PBEsol against the same mixture relaxed again run on C2HfTa [#166], compare: mixture finished: energy above the competing phase assemblage at the GGA-PBEsol level = -14 meV per atom